Calculated properties

AlSn₃Cu₂ (Fmm2), -2.4% uniaxial strain along [010]; r2SCAN; first-shell Sn bond distance (max.) 3.519 Å; mean strain normal to the load axis 0.842 %